Calculations on cubic ZnMn₂V [Fm3̄m] with r²SCAN yield a max. atomic moment of 3.45 μ_B, a μ0M of 0.92 T and a Fermi-level spin polarization magnitude of 5 %.
Calculations on tetragonal Be₂Fe₂Y [I4/mmm] with r²SCAN yield a max. atomic moment of 2.41 μ_B, a μ0M of 0.64 T, a Fermi-level spin polarization magnitude of 32 % and a lowest energy among non-FM spin configurations, referenced to FM of 19 meV per magnetic atom.